Simulation summary

formula & space group & method & remark & result \\
\hline
In$_{2}$AsSb & P3m1 & MS2 & - & conventional cell volume 125.1 Å³; number of atoms in the cell 4; volume per atom 31.26 Å³ \\
TlAlO$_{2}$ & Fd$\bar{3}$m & GGA-PBEsol & - & unit cell volume (Z = 8) 513.5 Å³; volume per atom 16.05 Å³ \\
BaTiSe3 & Amm2 & MACE-MPA-0 (machine-learned potential) & - & cell volume V (Z = 2) 266.0 Å³ \\
Th$_{2}$Cu & I4/mcm & r²SCAN & - & volume of the conventional unit cell 305.4 Å³; number of formula units Z 4 \\
CdMg$_{3}$O$_{4}$ & Cm & SevenNet-0 (machine-learned potential) & - & unit-cell volume 214.1 Å³; number of atoms in the cell 16; volume per atom 13.38 Å³ \\
antiperovskite Sr$_{3}$PbO & - & r²SCAN+rVV10 & - & cell volume (5 atoms) 135.9 Å³ \\
Pd$_{6}$AgGa$_{2}$ & Fmmm & GGA-PBEsol & - & volume of the unit cell (Z = 4) 525.9 Å³ \\
InCuO & P2$_{1}$/m & MACE-MPA-0 (machine-learned potential) & doubtful: it relaxed to a cell whose proportions differ from the given one's by over 8% & cell volume 217.4 Å³; number of atoms in the cell 12 \\